Computed values

## Ca2CuBe2P3 (P63/mmc)
DFT-r2SCAN results
energy above the ground-state hull: 25 meV/atom
cohesive energy Ec: 4.11 eV per atom
total DOS at the Fermi energy: 0.05 per eV per atom
Sommerfeld constant without mass enhancement: 0.88 mJ/(mol K²)
D_calc: 3.10 g/cm3

## AuPd2Mg3Sc3 (P-62m, no. 189)
DFT-r2SCAN results
energy above the ground-state hull: 29 meV/atom
cohesive energy Ec: 3.81 eV per atom
total DOS at the Fermi energy: 0.83 per eV per atom
Sommerfeld constant without mass enhancement: 17.55 mJ/(mol K²)
D_calc: 5.84 g/cm3
DFT+SOC formation energy: -0.617 eV per atom